Computed values

Ce2Ni12P7 [P-6] was studied in r2SCAN meta-GGA, where its mean Ce Bader volume equals 17.4 Å3, its mean Ni Bader volume equals 10.6 Å3 and its mean P Bader volume equals 14.4 Å3.

Within r2SCAN meta-GGA, half-Heusler LiAlSi is found to have a mean Li Bader volume of 3.4 Å3, a mean Al Bader volume of 9.7 Å3 and a mean Si Bader volume of 38.7 Å3.